r2SCAN predicts that the rubidium chromium molybdenum oxide Rb₂CrMo₃O₁₂ (R-3m, #166) (remark: another spin order may be lower) has a magnetic moment of 2.0 μB per formula unit.

PBEsol gives the yttrium iridium sulfide Y₆IrS₁₂ (R-3, #148) (remark: another spin order may be lower) a total magnetic moment per formula unit of 0.79 μB.

WC gives the zirconium chromium germanide ZrCrGe (P-62m, #189) a total magnetic moment of 1.67 μB per formula unit.

N12 predicts that CaVNiAs2 (I-4m2) (remark: other calculations of this phase find no net moment) has a magnetic moment per formula unit of 0.73 μB.

LDA gives the chromium vanadium titanium nitride CrVTiN₃ (P3m1, #156) (remark: not the ground state) a magnetic moment of 1.87 μB/formula unit.

r2SCAN+rVV10 gives VPSe3 (P312) a net magnetic moment of 0.00 μB per formula unit.

r2SCAN predicts that Pu₅Ga₃ intermetallic (I4/mcm, #140) has a magnetic moment per formula unit of 27.95 μB.

r2SCAN gives Y₂Ge₃N₄ (P-4m2, #115) a net magnetic moment of 0.00 μB/formula unit.

PBEsol gives the rubidium sodium niobium oxide RbNaNb₂O₆ (P4mm, #99) a net magnetic moment of 0.00 μB per formula unit.

r2SCAN+rVV10 gives the strontium tantalum oxide SrTa₂O₆ (Pbcn, #60) a magnetic moment per formula unit of 0.00 μB.

r2SCAN predicts that KAlW2O8 (P-3m1) has a net moment m per formula unit of 0.00 Bohr magnetons.

HSEsol predicts that calcite-type VBO₃ (R-3c, #167) has a total magnetic moment of 2.0 μB/formula unit.